Hf2Ru3Ga (No. 123); r²SCAN; per-atom electron population of the occupied Ga(4p) states 2.1; band center ε_4p − E_F of occupied Ga states -3.55 eV